Simulation summary

| Formula | Space group | Case | Theory | Remark | Result |
|---|---|---|---|---|---|
| tetragonal In$_{2}$GeTe$_{4}$ | I-42m | - | r²SCAN with spin–orbit coupling | The undoped crystal's own electrons and holes change the coefficient by 10 μV/K or more up to 10¹⁹ per cm³ at 300 K, up to 10²⁰ at 600 K and up to 10²⁰ at 900 K, and the second set's often at heavier doping and lower temperature too. Those values, of which some even have their sign reversed, hang on the gap, and on giving electrons and holes the same relaxation time. r2SCAN usually makes a gap too narrow. HSE06 gives these bands a gap of 0.29 eV | undoped Seebeck coefficient with scattering by density of states (300 K) -101 μV/K; undoped Seebeck coefficient with scattering by density of states (600 K) -96 μV/K; undoped Seebeck coefficient with scattering by density of states (900 K) -80 μV/K |
| Y6Mg23Au | Fm-3m | - | r2SCAN meta-GGA | - | formation energy -0.14 eV/atom |
| orthorhombic K$_{2}$SrCdSb$_{2}$ | Pmc2$_{1}$ | - | r²SCAN+rVV10 | - | bulk modulus 27 GPa |
| orthorhombic CaHf$_{4}$N$_{6}$ | Cmcm | temperature: 300, grain: 20 | DFT (PBEsol) | - | lattice thermal conductivity along c at 300 K by the Boltzmann equation in PBEsol 6.64 W/(m K) |